First-principles data

sodium arsenide (Na₃As) (space group P6₃/mmc) by PW91 => volume of the unit cell 205.4 Å³, number of atoms in the cell 8
Ca₂NbN₃ (space group C2/c) by DFT-r2SCAN => volume of the unit cell (24 atoms) 368.9 Å³